Task: estimate the hybrid DFT (HSE06) result for Al4 As3 B1 Bi2 (R3m).
Answer: computed band gap 0.0 eV

Task: estimate the mTASK result for Ca2AuAs (R3m).
Answer: mean electron effective mass 0.56 electron masses

Task: estimate the r2SCAN+U result for Ni1 O4 V1 (C2/m) (at T = 300 K).
Answer: lattice thermal conductivity (a) 12 W/(m K), lattice thermal conductivity (b) 13 W/(m K) and lattice thermal conductivity (c) 6.5 W/(m K)

Q: What does r2SCAN+rVV10 give for Nb1 Pt2 Se3 (P21/m)?
A: The unscreened plasma energy of free electrons is 2.39 eV, the least unscreened plasma energy over polarisations is 1.14 eV, the lowest plasmon is 19.31 eV, the sunlight absorbed by an opaque piece is 57 %, the daylight through a 10 nm film is 29 % and the width of hyperbolic range is 0.04 eV.

Task: estimate the DFT (r2SCAN) result for silicon dissolved at low concentration in MAX-phase Ta2GaC (remark: it replaces Ga).
Answer: heat of solution at saturation 0.73 eV and change of volume -1.0 Å³ per solute atom

Q: What does DFT (r2SCAN) give for AlN (aluminium nitride) (F-43m)?
A: The refractive index is 2.063.
In the lab, AlN (P63mc) shows a refractive index of 2.15 (at 413.3 nm).

Q: What does DFT (r2SCAN) give for F6 La1 Pd1 (P-1)?
A: The net magnetic moment is 0.0 μB per atom.

Task: estimate the DFT (r2SCAN) result for B4 Ru6 Y1 Zr1 (Pmmm).
Answer: mean Bader charge (Y) 1.68 e, mean Bader charge (Zr) 1.64 e, mean Bader charge (Ru) -0.37 e and mean Bader charge (B) -0.28 e

Task: estimate the PET-OMat-S (machine-learned potential) result for Mg2 P4 Pb1 Si1 (I-4) (lattice parameters set to Mg2PbSiAs4 values).
Answer: lowest optical phonon at the zone centre (negative if imaginary) 96.47 cm⁻¹

Task: estimate the DFT (r2SCAN) result for La4Ga2O9 cuspidine.
Answer: net magnetic moment 0.0 μB per atom

Q: What does SevenNet-l3i5+D3(BJ) (machine-learned potential) give for Ba3 Bi4 Cu2 Mg2 (P-3m1) ((0001) in-plane biaxial strain of +2%)?
A: The volume is 32 Å³ per atom.

Task: estimate the HSE12 result for Al1 Mn1 Ni5 (P4/mmm) (remark: not the ground state; doubtful: it relaxed to a cell whose proportions differ from the given one's by over 8%).
Answer: density of states within about 0.4 eV of the Fermi level 0.305 states/eV per atom, spin polarisation near the Fermi level -28.72 % and largest spin moment on one atom 4.454 μB